Y2Rh2Zn3 (C2/m) by r²SCAN => states at the Fermi level per eV per atom of its element (Y 4d) 0.64, states at the Fermi level per eV per atom of its element (Rh 4d) 0.35, states at the Fermi level per eV per atom of its element (Zn 3d) 0.011
In8Ga2Bi (C2/m) by r²SCAN => states at the Fermi level per eV per atom of its element (In 5s) 0.13, states at the Fermi level per eV per atom of its element (In 5p) 0.30, states at the Fermi level per eV per atom of its element (Ga 4s) 0.11, states at the Fermi level per eV per atom of its element (Ga 4p) 0.30, states at the Fermi level per eV per atom of its element (Bi 6s) 0.039, states at the Fermi level per eV per atom of its element (Bi 6p) 0.61
cubic Ni$_2$ZnSn (No. 225) by r²SCAN => states at the Fermi level per eV per atom of its element (Ni 3d) 0.50, states at the Fermi level per eV per atom of its element (Zn 3d) 0.010, states at the Fermi level per eV per atom of its element (Sn 5s) 0.050, states at the Fermi level per eV per atom of its element (Sn 5p) 0.36
Ni3Rh2Pt4 (C2/m) by r²SCAN => states at the Fermi level per eV per atom of its element (Ni 3d) 1.04, states at the Fermi level per eV per atom of its element (Rh 4d) 1.16, states at the Fermi level per eV per atom of its element (Pt 5d) 0.70
Rb2YbP2O7 (C2/c) by r²SCAN => states at the Fermi level per eV per atom of its element (Yb 5d) 0.00, states at the Fermi level per eV per atom of its element (Yb 4f) 1.57, states at the Fermi level per eV per atom of its element (P 3p) 0.001, states at the Fermi level per eV per atom of its element (O 2p) 0.001
vasilite (Pd$_{16}$S$_7$) by r²SCAN => states at the Fermi level per eV per atom of its element (Pd 4d) 0.60, states at the Fermi level per eV per atom of its element (S 3p) 0.62
tetragonal ScMn$_2$Al (No. 99) by r²SCAN => states at the Fermi level per eV per atom of its element (Sc 3d) 0.37, states at the Fermi level per eV per atom of its element (Mn 3d) 0.41, states at the Fermi level per eV per atom of its element (Al 3p) 0.24
tetragonal Zr$_6$MoRh (No. 139) by r²SCAN => states at the Fermi level per eV per atom of its element (Zr 4d) 0.93, states at the Fermi level per eV per atom of its element (Mo 4d) 0.95, states at the Fermi level per eV per atom of its element (Rh 4d) 0.51
orthorhombic SrIrPt (No. 74) by r²SCAN => states at the Fermi level per eV per atom of its element (Sr 4d) 0.10, states at the Fermi level per eV per atom of its element (Ir 5d) 0.92, states at the Fermi level per eV per atom of its element (Pt 5d) 0.34
tetragonal La$_2$ScZnO (No. 123) by r²SCAN => states at the Fermi level per eV per atom of its element (La 5d) 1.08, states at the Fermi level per eV per atom of its element (La 4f) 0.13, states at the Fermi level per eV per atom of its element (Sc 3d) 1.20, states at the Fermi level per eV per atom of its element (Zn 3d) 0.017, states at the Fermi level per eV per atom of its element (O 2p) 0.023
orthorhombic Y$_2$Sc$_5$Ni$_3$ (No. 36) by r²SCAN => states at the Fermi level per eV per atom of its element (Y 4d) 0.88, states at the Fermi level per eV per atom of its element (Sc 3d) 1.01, states at the Fermi level per eV per atom of its element (Ni 3d) 0.28
monoclinic Ca$_2$MgRh$_2$In$_3$ (No. 8) by r²SCAN => states at the Fermi level per eV per atom of its element (Ca 3d) 0.28, states at the Fermi level per eV per atom of its element (Rh 4d) 0.47, states at the Fermi level per eV per atom of its element (In 5s) 0.053, states at the Fermi level per eV per atom of its element (In 5p) 0.49